r2SCAN meta-GGA gives Mg₇Sr₂ (space group #166) a cell volume V (hexagonal axes) of 1570 Å³, a number of formula units Z of 6 and a volume per atom of 29.08 Å³.
HSE06 hybrid DFT gives Be₂Cd₃STe₄ (space group #8) a cell volume V of 550.2 Å³, a number of atoms in the cell of 20 and a volume per atom of 27.51 Å³.
WC predicts that AsAu₂O₈PSr₂ (space group #38) has a cell volume V (Z = 2) of 405.6 Å³.
r2SCAN meta-GGA predicts that AlCoNbTi₃ (space group #38) has a cell volume V of 377.5 Å³, a number of formula units Z of 4 and a volume per atom of 15.73 Å³.
r2SCAN+rVV10 gives Rb₃Se₈UY₃ (space group #166) a cell volume V (hexagonal axes) of 1445 Å³ and a number of formula units Z of 3.
r2SCAN+rVV10 gives CsNaSb2Se4 (space group P2/c) a cell volume V of 522.7 Å³ and a number of atoms in the cell of 16.
HSEsol+SOC gives Si₂Zn₄Zr₃ (space group #189) a cell volume V of 145.5 Å³, a number of formula units Z of 1 and a volume per atom of 16.17 Å³.
HSE06 hybrid DFT gives HgMg₂Se₄Zn (space group #121) a cell volume V (16 atoms) of 419.0 Å³.
MACE-MPA-0 (machine-learned potential) gives L10 NiCu (space group P4/mmm) a cell volume V (Z = 1) of 22.93 Å³ and a volume per atom of 11.47 Å³.
r2SCAN meta-GGA gives Nb₂O₆Ru (space group #139) a cell volume V (Z = 2) of 179.3 Å³.
r2SCAN meta-GGA gives Ba₂HfO₆Zr (space group #225) a cell volume V (40 atoms) of 588.9 Å³.
GGA-PBE gives W6Ta (space group P-1) a cell volume V of 114.9 Å³ and a number of atoms in the cell of 7.
rVV10 gives Ba₂O₆TlV (space group #87) a cell volume V of 290.7 Å³, a number of formula units Z of 2 and a volume per atom of 14.54 Å³.
r2SCAN meta-GGA predicts that Cu₃Fe₅O₉ (space group #157) has a cell volume V (Z = 1) of 188.5 Å³.
r2SCAN meta-GGA gives alpha-chromia a cell volume V (hexagonal axes, 30 atoms) of 289.2 Å³ and a volume per atom of 9.640 Å³.
r2SCAN meta-GGA gives LaPt (space group #194) a cell volume V (4 atoms) of 106.5 Å³.